Computed values

Cu3Sc3SiSe8 (P-4, #81) by HSE06 => cell volume V 375.7 Å³, number of atoms in the cell 15, volume per atom 25.05 Å³
HgFePt2O6 (Cmmm, #65) by r²SCAN+U => volume of the unit cell (Z = 2) 239.8 Å³
Zr3TiO8 (P21, #4) by r²SCAN+rVV10 => volume of the conventional unit cell 269.8 Å³, number of formula units Z 2
TaSi3C2Ge2 (P3m1, #156) by MACE-MPA-0 (machine-learned potential) => volume of the unit cell (8 atoms) 117.5 Å³
Fe4As4Sb3P (Cm, #8) by PBEsol => volume of the unit cell 387.1 Å³, number of formula units Z 2
Mg2CoZn2Cu (C2/m, #12) by PET-OMat-S (machine-learned potential) => unit-cell volume 178.9 Å³, number of formula units Z 2
Cd6HgTe7 (R3m, #160) by LDA => cell volume (hexagonal axes) 1397 Å³, number of formula units Z 3
Al4Bi2SeS (I-4m2) by SevenNet-0 (machine-learned potential) => cell volume (16 atoms) 363.7 Å³